Cd4AsSe2I (#42)
functional: DFT-PBEsol
calculated band gap: 0.35 eV

C2H8Li2N10O3 (#2), conduction-band electrons
functional: HSE06 + SOC
remark: The electrons are so heavy that they may hop rather than move in bands, which the calculation assumes
Seebeck coefficient at 900 K (doping 1e+18 per cm³): -739 μV/K
Seebeck coefficient at 900 K (doping 1e+19 per cm³): -540 μV/K
Seebeck coefficient at 900 K (doping 1e+20 per cm³): -341 μV/K
Seebeck coefficient at 900 K (doping 1e+21 per cm³): -137 μV/K

ScV2Pd4Sb4 (#121)
functional: DFT-r2SCAN
net moment: 0.00 μB/atom

RaAc2MnS5 (I4/mcm)
functional: r2SCAN+rVV10
volume: 26.3 Å³/atom

RbKBrI (#123), -1.6% biaxial strain in the (110) plane
functional: DFT (LDA)
volume: 38.1 Å³/atom

Rh2HfGa (#139)
functional: DFT-r2SCAN
bulk modulus: 206 GPa

Pd3Pt2Cu3 (#71)
functional: DFT-r2SCAN
electrons per atom (filled shells, Pd 4d): 9.4
band centre from the Fermi level (filled shells, Pd 4d): -2.66 eV
electrons per atom (filled shells, Pt 5d): 9.0
band centre from the Fermi level (filled shells, Pt 5d): -3.05 eV
electrons per atom (filled shells, Cu 3d): 9.8
band centre from the Fermi level (filled shells, Cu 3d): -2.11 eV

ZnInCrS4 (Imma), at 600 K
functional: DFT-r2SCAN
median free path (heat carriers): 74 nm
median speed (heat carriers): 2.8 km/s
median lifetime (heat carriers): 19 ps

NH4At (#44), +1% biaxial strain in the (001) plane
functional: PET-MAD-S 1.6 (machine-learned potential)
volume: 18.1 Å³/atom

NaBaUO4 (#107)
functional: r2SCAN+U
sizes of spin moments (with spin-orbit coupling, U): 0.80 μB

AgGaSn (#8)
functional: DFT-r2SCAN
elastic constant (C44): 17.9 GPa
elastic constant (C55): 24.2 GPa
elastic constant (C66): 18.6 GPa
elastic constant (C15): 5.6 GPa
elastic constant (C25): -2.8 GPa
elastic constant (C35): 9.0 GPa

SrRuO3 (#8), (100) facet, terminated by 2 O, with Ru beneath, from the bulk band edges
functional: DFT-HSE06
surface ionization energy: 5.53 eV